Computed values

## Ti2V2C3 (C2/m, #12)
DFT-PBEsol results
DOS near EF (about ±0.2 eV): 0.404 states/eV per atom

## CaZrPt2Al (I-4m2)
r2SCAN+SOC results
DOS near EF (about ±0.2 eV): 0.700 states/eV per atom

## TiAu5 (Cmmm, #65)
DFT (LDA) results
DOS near EF (about ±0.2 eV): 0.890 states/eV per atom
largest atomic spin magnetic moment: 0.000 μ_B
spin polarization P close to the Fermi level: 19.23 %

## FeSnAl (I4mm, #107)
DFT-PBEsol results
DOS near EF (about ±0.2 eV): 0.209 states/eV per atom
⟨vF⟩: 5.478 10⁵ m/s
spin polarization P close to the Fermi level: 78.92 %
largest atomic spin magnetic moment: 1.159 μ_B

## Mo2BSi (P6_3/mmc, #194)
DFT (r2SCAN) results
DOS near EF (about ±0.2 eV): 0.434 states/eV per atom

## NiAs-type BeTe, under 20 GPa
SCAN results
DOS near EF (about ±0.2 eV): 0.151 states/eV per atom
⟨vF⟩: 7.661 10⁵ m/s

## LaCuRhGe2 (I-4m2), (100) surface, 8.4 Å film
hybrid DFT (HSE06) results
DOS near EF (about ±0.2 eV): 0.398 states/eV per atom

## Ta8Rh(100) (I4/mmm, #139), 9.7 Å thick film
DFT (LDA) results
DOS near EF (about ±0.2 eV): 1.059 states/eV per atom

## RhAg8(001) (I4/mmm, #139), 8.1 Å thick film
DFT (r2SCAN) results
remark: doubtful
DOS near EF (about ±0.2 eV): 0.293 states/eV per atom

## Y2TaCo2 (Immm, #71)
vdW-DF-cx results
DOS near EF (about ±0.2 eV): 0.950 states/eV per atom

## Sb3AlN3P (P3m1, #156)
HSE12 results
DOS near EF (about ±0.2 eV): 0.080 states/eV per atom

## TaW3 (Immm, #71), (100) biaxial strain, ε = -1.5%
DFT (r2SCAN) results
DOS near EF (about ±0.2 eV): 0.345 states/eV per atom
⟨vF⟩: 8.143 10⁵ m/s
ΔE vs. the undeformed cell: 12.78 meV per atom
average in-plane stress (tensile positive): -8.514 GPa

## Mn2SSe2, 2D form, 180°-twisted bilayer, Se-on-S stacking
rVV10 results
DOS near EF (about ±0.2 eV): 0.497 states/eV per atom
spin polarization P close to the Fermi level: 25.87 %
largest atomic spin magnetic moment: 3.723 μ_B
interlayer binding energy of the bilayer: 0.456 J/m^2

## Co7Pd2 (P-62m, #189)
DFT (LDA) results
DOS near EF (about ±0.2 eV): 0.999 states/eV per atom
spin polarization P close to the Fermi level: -61.01 %
largest atomic spin magnetic moment: 1.653 μ_B

## TaNb4Ru5 (P2/m, #10), +2.4% uniaxial deformation along [001]
DFT (r2SCAN) results
DOS near EF (about ±0.2 eV): 0.614 states/eV per atom
uniaxial stress σ (positive in tension): 5.566 GPa

## Sc4PbAsTe2 (P2/m, #10)
vdW-DF-cx results
DOS near EF (about ±0.2 eV): 0.411 states/eV per atom

## HfNb2Si2C5 (R3m, #160)
DFT (r2SCAN) results
DOS near EF (about ±0.2 eV): 0.345 states/eV per atom

## MgAuGa (F-43m)
DFT (r2SCAN) results
DOS near EF (about ±0.2 eV): 0.373 states/eV per atom
⟨vF⟩: 10.69 10⁵ m/s

## Ta6ZrRu (I4/mmm, #139), constrained to the Ta6VRu lattice
DFT (r2SCAN) results
DOS near EF (about ±0.2 eV): 0.870 states/eV per atom

## Ga3PAs2 (P-3m1, #164)
WC results
DOS near EF (about ±0.2 eV): 0.480 states/eV per atom

## HfTiSe2Te2 (P3m1, #156), under 1.5 GPa
hybrid DFT (HSE06) results
DOS near EF (about ±0.2 eV): 0.159 states/eV per atom

## Zr3TiC2Sn2 (P3m1, #156)
optB88-vdW results
DOS near EF (about ±0.2 eV): 0.451 states/eV per atom

## L12 CrPt3
LDA+SOC results
DOS near EF (about ±0.2 eV): 1.212 states/eV per atom
⟨vF⟩: 2.495 10⁵ m/s
largest atomic spin magnetic moment: 2.516 μ_B
experiment: ordered moment = 2.22 μB (for Cr, 300 K, ordered alloy)

## FePb3SeTe3 (R3m, #160)
DFT (r2SCAN) results
remark: not the ground state; doubtful: the run may have ended in a false, metastable or unconverged electronic or spin state
DOS near EF (about ±0.2 eV): 0.423 states/eV per atom
spin polarization P close to the Fermi level: -98.07 %

## CrWP8 (C2, #5)
DFT-PBEsol results
DOS near EF (about ±0.2 eV): 0.157 states/eV per atom

## Sc4RuCo (I422, #97), under 4 GPa
hybrid DFT (HSE06) results
DOS near EF (about ±0.2 eV): 0.654 states/eV per atom
G_Hill: 21.44 GPa
VRH Young's modulus: 60.45 GPa
elastic tensor component C11: 178.3 GPa
elastic tensor component C12: 109.4 GPa
elastic tensor component C13: 54.50 GPa

## In3S (R-3m, #166)
DFT-PBEsol results
DOS near EF (about ±0.2 eV): 0.334 states/eV per atom
⟨vF⟩: 9.583 10⁵ m/s
ħω_p (directional average): 6.079 eV
ωp ∥ c: 6.257 eV
orientation-averaged ρλ product: 14.09 10⁻¹⁶ Ω m²
ρλ figure of merit for basal-plane transport: 14.95 10⁻¹⁶ Ω m²

## TiCoGe(10-10) (P6_3mc, #186), 10.3 Å thick film
DFT (r2SCAN) results
DOS near EF (about ±0.2 eV): 0.950 states/eV per atom

## Ca2Ir4InGe3 (P-4m2, #115), -3.6% uniaxial deformation along [001]
BLYP results
DOS near EF (about ±0.2 eV): 0.454 states/eV per atom

## Hf3Si5Ge (C2)
DFT (r2SCAN) results
DOS near EF (about ±0.2 eV): 0.331 states/eV per atom
G_Hill: 111.9 GPa
VRH Young's modulus: 265.6 GPa
Poisson's ratio (Voigt–Reuss–Hill average): 0.186
longitudinal acoustic velocity (polycrystalline average): 5.849 km s⁻¹
transverse elastic wave velocity in the polycrystal: 3.631 km s⁻¹

## FeCo3Ga2(110) (P4/mmm, #123), 6.0 Å thick film
HSE12s results
remark: doubtful: the cells may be in different spin or electronic states, so their differences needn't come from the stated change
DOS near EF (about ±0.2 eV): 0.286 states/eV per atom
spin polarization P close to the Fermi level: 17.40 %

## Pt2GeSi (Cm, #8), constrained to the Sn2GeSi lattice
DFT-PBEsol results
DOS near EF (about ±0.2 eV): 0.420 states/eV per atom
ħω_p (directional average): 5.558 eV
orientation-averaged ρλ product: 12.84 10⁻¹⁶ Ω m²